DFT (PBEsol) gives the Hf-Rh-Cu compound HfRh$_2$Cu [No. 123] a unit cell volume (4 atoms) of 57.26 Å³ and a volume per atom of 14.32 Å³. DFT (PBEsol) predicts that protactinium germanide (Pa$_3$Ge) [No. 221] has a cell volume of 86.32 Å³, a number of atoms in the cell of 4 and a volume per atom of 21.58 Å³. MACE-MPA-0 (machine-learned potential) predicts that the Fe-Mn-Ni compound Fe$_3$Mn$_2$Ni$_5$ [No. 156] has a cell volume V of 111.4 Å³ and a number of atoms in the cell of 10. HSE06 hybrid DFT predicts that lead gallium oxide (PbGa$_2$O$_5$) [No. 14] has a unit cell volume (Z = 4) of 406.1 Å³. rSCAN predicts that lithium silver telluride (LiAgTe) [No. 216] has a unit cell volume of 287.7 Å³ and a number of formula units Z of 4. DFT (PBEsol) gives Ga$_2$B$_4$N$_3$P$_3$ [No. 21] a unit cell volume (24 atoms) of 248.8 Å³. r2SCAN meta-GGA predicts that strontium lead zirconium oxide (SrPbZr$_2$O$_6$) [No. 123] has a cell volume of 143.3 Å³ and a number of formula units Z of 1. r2SCAN meta-GGA gives scandium indium nitride (ScInN$_2$) [No. 166] a unit cell volume (hexagonal axes) of 287.8 Å³ and a number of formula units Z of 6. HSE06 hybrid DFT gives lutetium molybdenum oxide (Lu$_2$MoO$_6$) [No. 121] a cell volume V of 244.5 Å³ and a number of formula units Z of 2. DFT (PBEsol) gives Nb$_2$Li$_2$O$_3$Te$_3$ [No. 146] a unit cell volume (hexagonal axes, 30 atoms) of 545.7 Å³ and a volume per atom of 18.19 Å³. DFT (PBE) gives the Rh-Cu-Al compound RhCuAl$_4$ [No. 97] a conventional cell volume (Z = 2) of 183.6 Å³. r2SCAN+rVV10 predicts that AlB2N3 [C2/m] has a volume of the unit cell of 246.8 Å³ and a number of atoms in the cell of 24.